Task: estimate the PBE+D3(BJ) result for TaSnSe<sub>4</sub> (P-3m1).
Answer: volume of the unit cell (6 atoms) 140.0 Å³